Simulation summary

At the DFT (r2SCAN) level, Ta6Ni16Ge3Si4 (space group I4/mmm) shows a conventional cell volume of 706.4 Å³, a number of atoms in the cell of 58 and a volume per atom of 12.18 Å³.
According to DFT (r2SCAN), Ho3NSe3 (space group C2/c) has a volume of the conventional unit cell of 1336 Å³ and a number of atoms in the cell of 56.
According to DFT (r2SCAN), Nb3Cu (space group P4/nmm) has a volume of the unit cell of 132.4 Å³, a number of formula units Z of 2 and a volume per atom of 16.55 Å³.
According to r²SCAN+rVV10, cubic cesium calcium chloride has a conventional cell volume of 154.5 Å³ and a number of formula units Z of 1.